tetragonal Nb2RuPtSn2 in I-42d, at a temperature of 600 K
functional: r2SCAN
median mean free path of heat-carrying phonons: 46 nm
median group velocity vg of the heat carriers: 2.5 km/s
median lifetime of heat-carrying phonons: 16 ps